Calculated properties

delafossite RhCuO2 by PBEsol → lowest optical phonon at the zone centre (negative if imaginary) 136.9 cm⁻¹, mean lattice thermal conductivity at 300 K 64.12 W/(m K), lattice thermal conductivity across the c axis at 300 K 66.27 W/(m K), lattice thermal conductivity along the c axis at 300 K 59.83 W/(m K), mean lattice thermal conductivity at 300 K with a single isotope of each element 65.64 W/(m K)
Cu3Pt (Pm-3m), biaxial ε∥ = +1.5%, (111) plane by SevenNet-l3i5 (machine-learned potential) → lowest optical phonon at the zone centre (negative if imaginary) 116.9 cm⁻¹
Ge5Si (Imm2), biaxial ε∥ = -0.5%, (001) plane by Tersoff (force field) → lowest optical phonon at the zone centre (negative if imaginary) 134.8 cm⁻¹
B4C3 (R-3m) by PBEsol → lowest optical phonon at the zone centre (negative if imaginary) 86.11 cm⁻¹, mean lattice thermal conductivity at 300 K 42.06 W/(m K), lattice thermal conductivity across the c axis at 300 K 57.92 W/(m K), lattice thermal conductivity along the c axis at 300 K 10.33 W/(m K), mean lattice thermal conductivity at 300 K with a single isotope of each element 45.04 W/(m K)
ZnPbSeTe (P3m1) by WC → lowest optical phonon at the zone centre (negative if imaginary) 19.31 cm⁻¹
Ca2PbN2 (I4/mmm) by PBEsol → lowest optical phonon at the zone centre (negative if imaginary) -50.64 cm⁻¹
tetragonal palladium monoxide, pressurized to 10 GPa by RPBE → lowest optical phonon at the zone centre (negative if imaginary) 151.5 cm⁻¹
HgF2 (Fm-3m), at 3 GPa by PBEsol → lowest optical phonon at the zone centre (negative if imaginary) 210.8 cm⁻¹
CsO3Cl (R3m) by PBEsol → lowest optical phonon at the zone centre (negative if imaginary) 69.00 cm⁻¹
Al4GaNiMn2 (Pmmm) by PET-OMat-S (machine-learned potential) → lowest optical phonon at the zone centre (negative if imaginary) 85.63 cm⁻¹
hcp rhenium, pressurized to 6 GPa by PBEsol → lowest optical phonon at the zone centre (negative if imaginary) 105.8 cm⁻¹
B2 CuPd, biaxial ε∥ = -1.2%, (001) plane by SevenNet-0 (machine-learned potential) → lowest optical phonon at the zone centre (negative if imaginary) 193.8 cm⁻¹